Task: estimate the r2SCAN+rVV10 result for BiCrSe3 (Pnma).
Answer: unit-cell volume 476.6 Å³ and number of atoms in the cell 20

Task: estimate the HSE result for MnNi4Ge6 (I-42m).
Answer: unit-cell volume (Z = 2) 329.2 Å³

Q: What does GGA-PBE give for Na2FI (R-3m)?
A: The unit-cell volume (hexagonal axes, 12 atoms) is 285.1 Å³.

Q: What does PBE0 give for ordoñezite (zinc antimonate)?
A: The unit-cell volume (Z = 2) is 203.0 Å³.

Task: estimate the MACE-MPA-0 (machine-learned potential) result for Pb3Sn2O7 (Cmcm).
Answer: unit-cell volume 726.0 Å³ and number of atoms in the cell 48

Q: What does GGA-PBE give for Cs2O (cesium oxide) (I422)?
A: The unit-cell volume (30 atoms) is 945.3 Å³.

Task: estimate the WC result for Zr2Ti2AsSb (I4mm).
Answer: unit-cell volume 225.9 Å³ and number of atoms in the cell 12

Task: estimate the GGA-PBE result for Au4MgGe (P-6m2).
Answer: unit-cell volume (Z = 1) 109.7 Å³

Q: What does PET-OMat-S (machine-learned potential) give for WMo3 (C2/m)?
A: The unit-cell volume is 254.2 Å³, the number of formula units Z is 4 and the volume per atom is 15.88 Å³.

Q: What does GGA-PBEsol give for SrGa2 (P6/mmm)?
A: The unit-cell volume (Z = 1) is 75.96 Å³.

Task: estimate the PBE+D3 result for ZrGeTe4 (Cmc21).
Answer: unit-cell volume 679.9 Å³, number of atoms in the cell 24 and volume per atom 28.33 Å³

Q: What does r²SCAN give for Ba2EuPuO6 (P21/c)?
A: The unit-cell volume is 333.0 Å³ and the number of atoms in the cell is 20.